Computed values

When In2Mo2O9 (P21/m) is calculated with PET-MAD, harmonic, at constant volume, on a structure that the potential relaxed and DFT didn't, the MLIP harmonic C_V(298 K) is 243 J/(mol K).